Calculated properties

Within DFT-r2SCAN, GdAlO3 perovskite in Pnma is found to have a percentage of the positive CTE contribution offset by negative-Grüneisen modes at room temperature (r2SCAN) of 0.00 % and a mean linear thermal expansion coefficient at room temperature within the full quasi-harmonic approximation (r2SCAN) of 7.0 ppm/°C.

Within DFT-r2SCAN, GeLi2O4Rb2 in P-1 is found to have a percentage of the positive CTE contribution offset by negative-Grüneisen modes at room temperature (r2SCAN) of 0.00 % and a tensile modulus × squared mean CLTE (300 K, r2SCAN) of 36.4 J/(m³ K²).